Task: estimate the r2SCAN result for Al₃La₂RhSi₂Y (space group Amm2).
Answer: imaginary part of the interband dielectric function at 0.5 eV 12, imaginary part of the interband dielectric function at 0.75 eV 22, imaginary part of the interband dielectric function at 1 eV 17, imaginary part of the interband dielectric function at 1.25 eV 21, imaginary part of the interband dielectric function at 1.5 eV 22 and imaginary part of the interband dielectric function at 2 eV 25

Task: estimate the r2SCAN result for Ga₂HfPd₉ (space group P4/mmm).
Answer: imaginary part of the interband dielectric function at 3 eV 13 and imaginary part of the interband dielectric function at 5 eV 7.3

Task: estimate the r2SCAN result for InTi₂Zn (space group P4/mmm).
Answer: imaginary part of the interband dielectric function at 3 eV 15 and imaginary part of the interband dielectric function at 5 eV 12

Task: estimate the r2SCAN result for HfNi₂Ta₃ (space group Fmm2).
Answer: imaginary part of the interband dielectric function at 0.5 eV 77, imaginary part of the interband dielectric function at 0.75 eV 65, imaginary part of the interband dielectric function at 1 eV 50, imaginary part of the interband dielectric function at 1.25 eV 44, imaginary part of the interband dielectric function at 1.5 eV 35 and imaginary part of the interband dielectric function at 2 eV 25

Q: What does r2SCAN give for AuBaGa₂Ge (space group I-4m2)?
A: The imaginary part of the interband dielectric function at 0.5 eV is 119, the imaginary part of the interband dielectric function at 0.75 eV is 69, the imaginary part of the interband dielectric function at 1 eV is 52, the imaginary part of the interband dielectric function at 1.25 eV is 32, the imaginary part of the interband dielectric function at 1.5 eV is 22 and the imaginary part of the interband dielectric function at 2 eV is 19.

Q: What does r2SCAN give for CaY4Se5 (space group R-3m)?
A: The imaginary part of the interband dielectric function at 3 eV is 1.0 and the imaginary part of the interband dielectric function at 5 eV is 6.6.

Task: estimate the r2SCAN result for LuO₆Pa₂ (space group Immm).
Answer: imaginary part of the interband dielectric function at 3 eV 0.15 and imaginary part of the interband dielectric function at 5 eV 5.4

Task: estimate the r²SCAN+rVV10 result for CaGaSb (space group Cmcm).
Answer: imaginary part of the interband dielectric function at 3 eV 19 and imaginary part of the interband dielectric function at 5 eV 8.2

Task: estimate the r2SCAN result for GaNbTa₆ (space group Pm-3).
Answer: imaginary part of the interband dielectric function at 0.5 eV 114, imaginary part of the interband dielectric function at 0.75 eV 104, imaginary part of the interband dielectric function at 1 eV 75, imaginary part of the interband dielectric function at 1.25 eV 49, imaginary part of the interband dielectric function at 1.5 eV 38 and imaginary part of the interband dielectric function at 2 eV 24

Task: estimate the r2SCAN result for TiWP2 (space group P-3m1).
Answer: imaginary part of the interband dielectric function at 3 eV 15 and imaginary part of the interband dielectric function at 5 eV 10

Task: estimate the r2SCAN result for MoRhTa₂ (space group P4/mmm).
Answer: imaginary part of the interband dielectric function at 3 eV 20 and imaginary part of the interband dielectric function at 5 eV 16

Task: estimate the r2SCAN result for Ca₆In₂NO (space group Fm-3m).
Answer: imaginary part of the interband dielectric function at 3 eV 7.1 and imaginary part of the interband dielectric function at 5 eV 4.0

Q: What does r2SCAN give for Cu₂NiTi (space group F-43m)?
A: The imaginary part of the interband dielectric function at 0.5 eV is 98, the imaginary part of the interband dielectric function at 0.75 eV is 36, the imaginary part of the interband dielectric function at 1 eV is 15, the imaginary part of the interband dielectric function at 1.25 eV is 11, the imaginary part of the interband dielectric function at 1.5 eV is 15 and the imaginary part of the interband dielectric function at 2 eV is 26.

Task: estimate the r²SCAN+rVV10 result for Cl₂Ge₃La₃ (space group C2/m).
Answer: imaginary part of the interband dielectric function at 3 eV 11 and imaginary part of the interband dielectric function at 5 eV 6.4

Task: estimate the r2SCAN result for Ni₂RhSb (space group P4/mmm).
Answer: imaginary part of the interband dielectric function at 0.5 eV 30, imaginary part of the interband dielectric function at 0.75 eV 48, imaginary part of the interband dielectric function at 1 eV 54, imaginary part of the interband dielectric function at 1.25 eV 46, imaginary part of the interband dielectric function at 1.5 eV 44 and imaginary part of the interband dielectric function at 2 eV 33

Q: What does r2SCAN give for Pd₃Sr (space group R-3m)?
A: The imaginary part of the interband dielectric function at 3 eV is 9.7 and the imaginary part of the interband dielectric function at 5 eV is 4.9.

Q: What does r2SCAN give for NbSn3 (space group Imm2)?
A: The imaginary part of the interband dielectric function at 0.5 eV is 22, the imaginary part of the interband dielectric function at 0.75 eV is 16, the imaginary part of the interband dielectric function at 1 eV is 17, the imaginary part of the interband dielectric function at 1.25 eV is 19, the imaginary part of the interband dielectric function at 1.5 eV is 19 and the imaginary part of the interband dielectric function at 2 eV is 29.

Q: What does r2SCAN give for GeS₃Y₄ (space group R-3m)?
A: The imaginary part of the interband dielectric function at 0.5 eV is 14, the imaginary part of the interband dielectric function at 0.75 eV is 28, the imaginary part of the interband dielectric function at 1 eV is 31, the imaginary part of the interband dielectric function at 1.25 eV is 13, the imaginary part of the interband dielectric function at 1.5 eV is 7.5 and the imaginary part of the interband dielectric function at 2 eV is 6.4.

Task: estimate the r2SCAN result for La₅Pd₅Pt₂ (space group C2/m).
Answer: imaginary part of the interband dielectric function at 0.5 eV 68, imaginary part of the interband dielectric function at 0.75 eV 37, imaginary part of the interband dielectric function at 1 eV 24, imaginary part of the interband dielectric function at 1.25 eV 20, imaginary part of the interband dielectric function at 1.5 eV 19 and imaginary part of the interband dielectric function at 2 eV 15

Task: estimate the r2SCAN result for AgGaAl4 (space group P2/c).
Answer: imaginary part of the interband dielectric function at 3 eV 8.0 and imaginary part of the interband dielectric function at 5 eV 1.8

Q: What does r2SCAN give for ordered Ta₀.₇₅Nb₀.₂₅ (space group Fm-3m)?
A: The imaginary part of the interband dielectric function at 0.5 eV is 5.5, the imaginary part of the interband dielectric function at 0.75 eV is 4.5, the imaginary part of the interband dielectric function at 1 eV is 5.9, the imaginary part of the interband dielectric function at 1.25 eV is 7.6, the imaginary part of the interband dielectric function at 1.5 eV is 7.6 and the imaginary part of the interband dielectric function at 2 eV is 7.1.

Q: What does r2SCAN give for RuSc₃ (space group Cmcm)?
A: The imaginary part of the interband dielectric function at 0.5 eV is 61, the imaginary part of the interband dielectric function at 0.75 eV is 45, the imaginary part of the interband dielectric function at 1 eV is 40, the imaginary part of the interband dielectric function at 1.25 eV is 30, the imaginary part of the interband dielectric function at 1.5 eV is 25 and the imaginary part of the interband dielectric function at 2 eV is 19.

Task: estimate the r2SCAN result for Ga₃Tb (space group P6₃/mmc).
Answer: imaginary part of the interband dielectric function at 3 eV 19 and imaginary part of the interband dielectric function at 5 eV 8.8

Task: estimate the r2SCAN result for AuLa (space group Pnma).
Answer: imaginary part of the interband dielectric function at 3 eV 5.4 and imaginary part of the interband dielectric function at 5 eV 6.3